Calculated properties

When GaZnLa<sub>2</sub> (space group P4/mmm) is calculated with r2SCAN meta-GGA, the lightness (L*) is 82, the CIE 1976 a* coordinate is -3, the b* value is -2 and the chroma (C*<sub>ab</sub>) is 3.

When NpAcErO<sub>6</sub> (space group P-31c) is calculated with HSE06 hybrid DFT (remark: 4f levels left out), the calculated min. direct gap is 3.96 eV.

We ran r2SCAN+rVV10 with HSE06 band edges on Cl vacancy in LiNbCl6 (space group R-3) (in the growth that favours it most) (remark: further charges may be stable; The perfect crystal gains by a distortion that a defect or a carrier set off in another calculation, so it is probably unstable at 0 K, and these numbers are for the undistorted form) and found that its formation energy in the +1 charge state with the Fermi level at the valence band maximum is -1.62 eV and its formation energy in the 0 charge state with the Fermi level at the valence band maximum is 0.69 eV.

When non-crystalline HfO<sub>2</sub>–La<sub>2</sub>O<sub>3</sub>–TiO<sub>2</sub> (68.3 mol% HfO<sub>2</sub>, 24.2 mol% La<sub>2</sub>O<sub>3</sub>, 7.5 mol% TiO<sub>2</sub>) is calculated with r2SCAN meta-GGA (remark: a learned potential made the glass), the static dielectric constant is 20.869.

We ran r2SCAN+U on MoZr<sub>2</sub>Ba<sub>3</sub>O<sub>9</sub> (space group C2/m) and found that its magnetic moment is 0.00 μ_B/atom.

When Ga<sub>3</sub>SbAs<sub>2</sub> (space group C2) is calculated with r2SCAN+rVV10, the atomic volume is 24.4 Å3/atom.

When a self-trapped hole in BaMo4O8(PO4)2 (space group I-42m) is calculated with r2SCAN meta-GGA, the trapping energy E<sub>trap</sub> is 0.81 eV, the level position above the VBM is 1.81 eV and the energy cost of the lattice distortion is 1.00 eV.

When AlIn<sub>3</sub>As<sub>4</sub> (space group P-43m) is calculated with r2SCAN meta-GGA (remark: signs depend on the cell's orientation), the second-order nonlinear coefficient d<sub>14</sub> is 100 pm/V.